Calculated properties

At the HSE06 hybrid DFT level, Mg5Al2Te8 in I-4m2 shows a theoretical energy band gap of 2.3 eV. According to GW (G0W0@HSE06), LiGeNO in Pmmn has a theoretical energy band gap of 4.1 eV.